DFT results

We ran r2SCAN+U on Fe2Mo2O7(SeO3)2·H2O (C2/c) and found that its main component V_zz of the EFG tensor at H is 3.45 ×10²¹ V/m², its EFG asymmetry parameter η at the H site is 0.10, its magnitude of C_Q(H) is 0.239 MHz, its frequency of the uppermost H NQR line is 0.185 MHz, its main component V_zz of the EFG tensor at Se is -35.1 ×10²¹ V/m² and its EFG asymmetry parameter η at the Se site is 0.06.

We ran r2SCAN+rVV10 on Mn2SCl2 (P-3m1) and found that its E above hull is 10 meV per atom, its cohesive energy per atom is 3.96 eV atom⁻¹ and its theoretical density is 3.48 g/cm³.

When Np2MnTl2Se6 (C2/m, #12) is calculated with r2SCAN+rVV10, the largest magnetic moment from the spin density integrated over an atomic sphere is 4.41 μB.

When SnHgCu2TeSe3 (Cm, #8) is calculated with r2SCAN + SOC (remark: The undoped crystal's own electrons and holes change the coefficient by 10 μV/K or more up to 10²⁰ per cm³ at 300 K, up to 10²⁰ at 600 K and up to 10²⁰ at 900 K, and the second set's often at heavier doping and lower temperature too. Those values, of which some even have their sign reversed, hang on the overlap, and on giving electrons and holes the same relaxation time. r2SCAN can close a real gap), the intrinsic σ/τ along the most conductive axis at 300 K is 2.9 ×10¹⁸ per Ω m s, the intrinsic σ/τ along the most conductive axis at 600 K is 5.6 ×10¹⁸ per Ω m s, the intrinsic σ/τ along the most conductive axis at 900 K is 9.4 ×10¹⁸ per Ω m s, the electrical conductivity divided by relaxation time (undoped, second-best conducting axis, 300 K) is 2.5 ×10¹⁸ per Ω m s, the electrical conductivity divided by relaxation time (undoped, second-best conducting axis, 600 K) is 4.7 ×10¹⁸ per Ω m s and the electrical conductivity divided by relaxation time (undoped, second-best conducting axis, 900 K) is 7.9 ×10¹⁸ per Ω m s.

When SnMgBa2S5 (Cmc21, #36) is calculated with r2SCAN+rVV10, the pressure coefficient of the band gap dE_g/dP is -8.6 meV/GPa, the calculated band gap volume deformation potential is 0.35 eV, the calculated rate of change of the minimum vertical gap with the natural logarithm of volume is 0.35 eV and the inverse volume compressibility is 40.6 GPa.

We ran r2SCAN + SOC on Ni4Pt4Cu (I4/mmm) and found that its spin contribution to the magnetization is 0.48 T.

We ran r2SCAN+rVV10 on P4/mbm Ta3B2(100) on I41/amd TbVO4(110) and found that its shortest interatomic distance across the interface is 1.96 Å and its dipole-induced potential shift at the interface is -0.47 eV.

We ran HSE06 hybrid DFT on BeLi6O4 (P63mc, #186) and found that its calculated energy gap is 6.79 eV.

We ran r2SCAN meta-GGA on orthorhombic lanthanum gallium oxide and found that its theoretical density is 7.19 g/cm³ and its cohesive energy per atom is 6.00 eV atom⁻¹. Experiment gives it a density of 7.208 g/cm³ (perovskite, from unit-cell volume).

When CdCaPH (R-3m, #166) is calculated with HSE06 hybrid DFT, the mean atomic volume is 19.0 Å³ per atom.

When Sc4AsTe3 (Cmmm, #65) is calculated with DFT-LDA, the mean atomic volume is 22.6 Å³ per atom.

When InZnAu2Sr (I-4m2, #119) is calculated with r2SCAN meta-GGA, the density of states at the Fermi level is 0.48 per eV per atom.

When Hf2Zr2NbN5 (R-3m) is calculated with PET-OMat-S (machine-learned potential), the elastic modulus C44 is 173.3 GPa, the Poisson's ratio ν_H in the Hill approximation is 0.275, the isotropic aggregate V_P is 6.526 km s⁻¹, the speed of sound (shear waves, polycrystal) is 3.633 km s⁻¹ and the Debye temperature Θ_D from the average sound velocity is 530.1 K.

We ran optB88-vdW on a neutral missing nitrogen atom (site 4 of 4) in NbHf4CN4 (Cm, #8) (periodic cell with 30 atoms) and found that its DOS within ~0.4 eV of E_F is 0.333 states/eV per atom.

We ran r2SCAN+rVV10 on Ni(111) on SrHfO3(001) (orthorhombic perovskite structure) and found that its separation between the metal and substrate slabs is 1.74 Å.

When LiRhSSe (R3m) is calculated with DFT (PBEsol), the mean atomic volume is 17.5 Å³ per atom.